Q: What does r²SCAN give for KSrVO4 (P212121)?
A: The electric field gradient Vzz at K is -1.25 ×10²¹ V/m², the potassium electric field gradient (EFG) asymmetry parameter is 0.85, the magnitude of CQ(K) is 1.83 MHz, the position of the highest-frequency peak in the potassium NQR spectrum is 1.02 MHz, the electric field gradient Vzz at Sr is 4.98 ×10²¹ V/m² and the strontium electric field gradient (EFG) asymmetry parameter is 0.83.

Q: What does r²SCAN+rVV10 give for Ba₃InBi (C2/m)?
A: The electric field gradient Vzz at In is 7.97 ×10²¹ V/m², the indium electric field gradient (EFG) asymmetry parameter is 0.25, the magnitude of CQ(In) is 149 MHz, the position of the highest-frequency peak in the indium NQR spectrum is 24.7 MHz, the electric field gradient Vzz at Bi is 12.9 ×10²¹ V/m² and the bismuth electric field gradient (EFG) asymmetry parameter is 0.06.

Task: estimate the r²SCAN result for CaLaAu₄Zn₂ (P4/mmm).
Answer: electric field gradient Vzz at Ca 0.60 ×10²¹ V/m², calcium electric field gradient (EFG) asymmetry parameter 0.00, magnitude of CQ(Ca) 0.589 MHz, position of the highest-frequency peak in the calcium NQR spectrum 0.126 MHz, electric field gradient Vzz at La -0.49 ×10²¹ V/m² and lanthanum electric field gradient (EFG) asymmetry parameter 0.00

Q: What does r²SCAN give for FrLiSO₃·2H₂O (Cm)?
A: The electric field gradient Vzz at S is -19.9 ×10²¹ V/m², the sulfur electric field gradient (EFG) asymmetry parameter is 0.02, the magnitude of CQ(S) is 33.4 MHz and the position of the highest-frequency peak in the sulfur NQR spectrum is 16.7 MHz.

Q: What does r²SCAN give for LaRh₂Sn (Pmmn)?
A: The electric field gradient Vzz at Sn is 10.3 ×10²¹ V/m² and the tin electric field gradient (EFG) asymmetry parameter is 0.46.

Q: What does r²SCAN give for Cu₄Au₃Al (P4/mmm)?
A: The electric field gradient Vzz at Al is -0.33 ×10²¹ V/m², the aluminum electric field gradient (EFG) asymmetry parameter is 0.00, the magnitude of CQ(Al) is 1.17 MHz and the position of the highest-frequency peak in the aluminum NQR spectrum is 0.352 MHz.

Task: estimate the r²SCAN+U result for Cs₃In₂PuBr₉ (C2/m).
Answer: electric field gradient Vzz at In 0.91 ×10²¹ V/m², indium electric field gradient (EFG) asymmetry parameter 0.22, magnitude of CQ(In) 17.0 MHz and position of the highest-frequency peak in the indium NQR spectrum 2.82 MHz

Task: estimate the r²SCAN result for antimony(V) oxide (C2/c).
Answer: electric field gradient Vzz at Sb -6.97 ×10²¹ V/m², antimony electric field gradient (EFG) asymmetry parameter 0.83, magnitude of CQ(Sb) 91.5 MHz and position of the highest-frequency peak in the antimony NQR spectrum 24.9 MHz

Q: What does r²SCAN+rVV10 give for BaAl2Se4 (P4/nbm)?
A: The electric field gradient Vzz at Ba is 6.08 ×10²¹ V/m², the barium electric field gradient (EFG) asymmetry parameter is 0.00, the magnitude of CQ(Ba) is 34.7 MHz, the position of the highest-frequency peak in the barium NQR spectrum is 17.4 MHz, the electric field gradient Vzz at Se is -13.0 ×10²¹ V/m² and the selenium electric field gradient (EFG) asymmetry parameter is 0.39.

Task: estimate the r²SCAN+rVV10 result for C₁₅H₁₃HgNOS₂ (Cc).
Answer: electric field gradient Vzz at N -8.57 ×10²¹ V/m², nitrogen electric field gradient (EFG) asymmetry parameter 0.30, magnitude of CQ(N) 4.24 MHz, position of the highest-frequency peak in the nitrogen NQR spectrum 3.50 MHz, electric field gradient Vzz at O -16.3 ×10²¹ V/m² and oxygen electric field gradient (EFG) asymmetry parameter 0.01

Task: estimate the r²SCAN result for AgScSnS₃ (Pnma).
Answer: electric field gradient Vzz at Ag -14.8 ×10²¹ V/m², silver electric field gradient (EFG) asymmetry parameter 0.12, electric field gradient Vzz at Sc -2.96 ×10²¹ V/m², scandium electric field gradient (EFG) asymmetry parameter 0.84, magnitude of CQ(Sc) 15.7 MHz and position of the highest-frequency peak in the scandium NQR spectrum 3.12 MHz

Task: estimate the r²SCAN result for FeCo₅Zn₂B₂ (P4/mbm).
Answer: electric field gradient Vzz at Fe -2.52 ×10²¹ V/m², iron electric field gradient (EFG) asymmetry parameter 0.92, electric field gradient Vzz at Zn -0.88 ×10²¹ V/m², zinc electric field gradient (EFG) asymmetry parameter 0.59, magnitude of CQ(Zn) 2.58 MHz and position of the highest-frequency peak in the zinc NQR spectrum 0.732 MHz

Task: estimate the r²SCAN+rVV10 result for Cs₂PbBr₂Cl₄ (I4/mmm).
Answer: electric field gradient Vzz at Br 42.3 ×10²¹ V/m², bromine electric field gradient (EFG) asymmetry parameter 0.00, magnitude of CQ(Br) 316 MHz, position of the highest-frequency peak in the bromine NQR spectrum 158 MHz, electric field gradient Vzz at Cl 16.9 ×10²¹ V/m² and chlorine electric field gradient (EFG) asymmetry parameter 0.04

Task: estimate the r²SCAN result for Rb₂K₃TeO₆ (C2/m).
Answer: electric field gradient Vzz at Rb 12.5 ×10²¹ V/m², rubidium electric field gradient (EFG) asymmetry parameter 0.11, magnitude of CQ(Rb) 40.3 MHz, position of the highest-frequency peak in the rubidium NQR spectrum 20.2 MHz, electric field gradient Vzz at Te -1.69 ×10²¹ V/m² and tellurium electric field gradient (EFG) asymmetry parameter 0.36

Q: What does r²SCAN give for CuSnAsS₄ (Imma)?
A: The electric field gradient Vzz at Cu is -0.72 ×10²¹ V/m², the copper electric field gradient (EFG) asymmetry parameter is 0.22, the magnitude of CQ(Cu) is 3.85 MHz, the position of the highest-frequency peak in the copper NQR spectrum is 1.94 MHz, the electric field gradient Vzz at Sn is -3.57 ×10²¹ V/m² and the tin electric field gradient (EFG) asymmetry parameter is 0.28.

Q: What does r²SCAN give for Sr2Ca6Mg (C2/m)?
A: The electric field gradient Vzz at Sr is -2.08 ×10²¹ V/m², the strontium electric field gradient (EFG) asymmetry parameter is 0.57, the magnitude of CQ(Sr) is 15.3 MHz, the position of the highest-frequency peak in the strontium NQR spectrum is 2.49 MHz, the electric field gradient Vzz at Mg is -0.46 ×10²¹ V/m² and the magnesium electric field gradient (EFG) asymmetry parameter is 0.74.

Task: estimate the r²SCAN+U result for CuMg₂IrO₆ (P2₁/c).
Answer: electric field gradient Vzz at Cu -10.8 ×10²¹ V/m², copper electric field gradient (EFG) asymmetry parameter 0.09, magnitude of CQ(Cu) 57.3 MHz, position of the highest-frequency peak in the copper NQR spectrum 28.7 MHz, electric field gradient Vzz at Mg 1.51 ×10²¹ V/m² and magnesium electric field gradient (EFG) asymmetry parameter 0.47

Task: estimate the r²SCAN result for Ca3RhPd (Fmmm).
Answer: electric field gradient Vzz at Rh -11.3 ×10²¹ V/m², rhodium electric field gradient (EFG) asymmetry parameter 0.63, electric field gradient Vzz at Pd 4.75 ×10²¹ V/m², palladium electric field gradient (EFG) asymmetry parameter 0.92, magnitude of CQ(Pd) 75.8 MHz and position of the highest-frequency peak in the palladium NQR spectrum 20.3 MHz

Q: What does r²SCAN+rVV10 give for hexagonal caesium cadmium bromide?
A: The electric field gradient Vzz at Cs is 3.03 ×10²¹ V/m², the cesium electric field gradient (EFG) asymmetry parameter is 0.00, the magnitude of CQ(Cs) is 0.251 MHz, the position of the highest-frequency peak in the cesium NQR spectrum is 0.054 MHz, the electric field gradient Vzz at Cd is -0.28 ×10²¹ V/m² and the cadmium electric field gradient (EFG) asymmetry parameter is 0.00.

Q: What does r²SCAN give for Fe₅Si (P-3m1)?
A: The electric field gradient Vzz at Si is 0.07 ×10²¹ V/m² and the silicon electric field gradient (EFG) asymmetry parameter is 0.00.

Task: estimate the r²SCAN result for ZrVGa₂ (Pnma).
Answer: electric field gradient Vzz at Zr 5.40 ×10²¹ V/m², zirconium electric field gradient (EFG) asymmetry parameter 0.61, magnitude of CQ(Zr) 23.0 MHz, position of the highest-frequency peak in the zirconium NQR spectrum 6.49 MHz, electric field gradient Vzz at V -2.38 ×10²¹ V/m² and vanadium electric field gradient (EFG) asymmetry parameter 0.65

Task: estimate the r²SCAN result for YAcGeO₅ (C2/c).
Answer: electric field gradient Vzz at Y -20.3 ×10²¹ V/m², yttrium electric field gradient (EFG) asymmetry parameter 0.04, electric field gradient Vzz at Ac 54.6 ×10²¹ V/m², actinium electric field gradient (EFG) asymmetry parameter 0.75, electric field gradient Vzz at Ge 3.02 ×10²¹ V/m² and germanium electric field gradient (EFG) asymmetry parameter 0.27

Q: What does r²SCAN give for Y₁₂Ni₆In (Im-3)?
A: The electric field gradient Vzz at Y is -3.19 ×10²¹ V/m², the yttrium electric field gradient (EFG) asymmetry parameter is 0.70, the electric field gradient Vzz at Ni is -5.91 ×10²¹ V/m², the nickel electric field gradient (EFG) asymmetry parameter is 0.85, the magnitude of CQ(Ni) is 23.2 MHz and the position of the highest-frequency peak in the nickel NQR spectrum is 12.9 MHz.

Q: What does r²SCAN give for Ba₃InSn₈ (P3m1)?
A: The electric field gradient Vzz at In is -2.69 ×10²¹ V/m², the indium electric field gradient (EFG) asymmetry parameter is 0.00, the magnitude of CQ(In) is 50.3 MHz and the position of the highest-frequency peak in the indium NQR spectrum is 8.38 MHz.